r2SCAN meta-GGA predicts that Ru2Cu4Si (space group No. 36) has a unit cell volume of 1702 Å³, a number of atoms in the cell of 140 and a volume per atom of 12.16 Å³.
r2SCAN meta-GGA predicts that Ni3Cu3Al2 (space group No. 47) has a cell volume V (8 atoms) of 91.28 Å³.